First-principles data

We ran HSE06+D3(BJ) on Sc₂Ge in P3̄m1 and found that its elastic constant C44 is 7.08 GPa.
We ran DFT-r2SCAN on Ca₂ZrIr₃ in P6₃/mmc and found that its colour CIELAB (L*) is 79, its colour CIELAB (a*) is 0.00, its colour CIELAB (b*) is 7 and its colour CIELAB (C*) is 7.